| formula | symmetry | functional | result | measured |
|---|---|---|---|---|
| LiSm2OsO6 | P21/c | r2SCAN meta-GGA | hole mass (at 4° from the normal to the ab plane) 2.2 m_e; hole mass (along b) 3.3 m_e; hole mass (at 4° from a) 4.1 m_e | - |
| ZnNiAlO4 | C2/c | r²SCAN+U | hole mass (at 13° from the normal to the ab plane) 1.1 m_e; hole mass (at 13° from a) 2.9 m_e; hole mass (along b) 3.4 m_e | - |
| Se2F | P1 | r²SCAN+rVV10 | hole mass (at 7° from [011]) 0.13 m_e; hole mass (at 18° from [01−1]) 2.4 m_e; hole mass (at 17° from the normal to the bc plane) 2.5 m_e | - |
| PaON | Pnma | r2SCAN meta-GGA | hole mass (along b) 0.85 m_e; hole mass (along c) 1.4 m_e; hole mass (along a) 3.2 m_e | - |
| C17H17O5P | P21 | r²SCAN+rVV10 | hole mass (along b) 2.5 m_e; hole mass (at 11° from [101]) 11 m_e | - |
| CH6CaN2O10Re2 | P-1 | r²SCAN+rVV10 | hole mass (at 15° from [1−10]) 32 m_e | - |
| Rb3Nd2TbS6 | C2/m | r²SCAN+rVV10 | hole mass (along b) 0.66 m_e; hole mass (along a) 0.66 m_e; hole mass (normal to the ab plane) 3.9 m_e | - |
| MgMn5O7F | R3m | r²SCAN+U | hole mass (in the ab plane) 37 m_e | - |
| Ba2CaPbF8 | I4/mmm | r2SCAN meta-GGA | hole mass (in the ab plane) 1.9 m_e | - |
| Sr3CoN3 | P63/m | r2SCAN meta-GGA | hole mass (in the ab plane) 4.2 m_e; hole mass (along c) 4.0 m_e | - |
| C16H18Br2N2Zn | P21/m | r²SCAN+rVV10 | hole mass (along b) 0.45 m_e; hole mass (along a) 44 m_e | - |
| SrSnSeS | Pmm2 | r²SCAN+rVV10 | hole mass (along b) 0.093 m_e; hole mass (along c) 0.23 m_e; hole mass (along a) 0.28 m_e | - |
| CaHfN2 | R-3m | r2SCAN meta-GGA | hole mass (in the ab plane) 0.41 m_e; hole mass (along c) 0.96 m_e | - |
| Rb3LiCe2S6 | C2/m | r²SCAN+rVV10 | hole mass (at 3° from the normal to the ab plane) 8.7 m_e; hole mass (across that direction) 2.5 m_e | - |
| C16H18BrNO2 | P21 | r²SCAN+rVV10 | hole mass (along b) 8.9 m_e | - |
| magnesium tetraphosphide | P21/c | r2SCAN meta-GGA | hole mass (at 29° from c) 0.29 m_e; hole mass (along b) 0.62 m_e; hole mass (at 29° from the normal to the bc plane) 1.1 m_e | - |
| Tl2TcCl2F4 | C2/m | r2SCAN meta-GGA | hole mass (along b) 14 m_e | - |
| Sr6NiRu2O12 | C2/m | r²SCAN+U | hole mass (along b) 2.7 m_e; hole mass (at 26° from the normal to the ab plane) 27 m_e | - |
| BaMgCr2O8 | P-3m1 | r2SCAN meta-GGA | hole mass (in the ab plane) 1.6 m_e | - |
| tin monosulfide | Cmc21 | r²SCAN+rVV10 | hole mass (along c) 0.16 m_e; hole mass (along a) 0.63 m_e; hole mass (along b) 0.67 m_e | SnS (orthorhombic, Pnma): hole mass = 0.95 m_e (density-of-states), hole mass = 0.2 m_e (single crystal, in the basal plane, infrared free-carrier reflection) |
| C8H12O2 | P21/c | r²SCAN+rVV10 | hole mass (at 17° from a) 2.2 m_e; hole mass (at 17° from the normal to the ab plane) 9.3 m_e; hole mass (along b) 10 m_e | - |
| LaMnPoO6 | C2/c | r²SCAN+U | hole mass (at 25° from [10−1]) 1.5 m_e; hole mass (at 9° from [101]) 6.2 m_e; hole mass (along b) 46 m_e | - |
| Ba2MgO2Cl2 | I4/mmm | r2SCAN meta-GGA | hole mass (in the ab plane) 1.6 m_e | - |
| LaMnN3 | P-1 | r2SCAN meta-GGA | hole mass (at 25° from a) 1.0 m_e; hole mass (at 18° from [1−1−1]) 2.5 m_e; hole mass (at 10° from [1−11]) 8.2 m_e | - |
| Tl4USe5 | I4/m | r²SCAN+rVV10 | hole mass (in the ab plane) 5.0 m_e; hole mass (along c) 0.31 m_e | - |
| NaLiRuF6 | C2/c | r2SCAN meta-GGA | hole mass (at 6° from [10−1]) 29 m_e; hole mass (along b) 46 m_e | - |
| C5H5BrClN | Pca21 | r²SCAN+rVV10 | hole mass (along b) 2.6 m_e; hole mass (along c) 38 m_e; hole mass (along a) 45 m_e | - |
| ordered Sr0.2Ca0.8O | C2/m | r2SCAN meta-GGA | hole mass (at 23° from the normal to the bc plane) 1.4 m_e; hole mass (along b) 1.5 m_e; hole mass (at 23° from c) 1.6 m_e | - |
| RbCdPuTe3 | Cmcm | r²SCAN+rVV10 | hole mass (along c) 0.33 m_e; hole mass (along a) 0.85 m_e; hole mass (along b) 1.5 m_e | - |
| Li3Ce2PuS6 | C2/m | r2SCAN meta-GGA | hole mass (along b) 22 m_e; hole mass (along a) 33 m_e | - |
| Hg2CdS3 | Cc | r²SCAN+rVV10 | hole mass (at 12° from the normal to the ab plane) 0.73 m_e; hole mass (at 12° from a) 0.78 m_e; hole mass (along b) 0.81 m_e | - |
| SrMn(PO4)2 | P-3 | r²SCAN+U | hole mass (in the ab plane) 3.8 m_e; hole mass (along c) 6.2 m_e | - |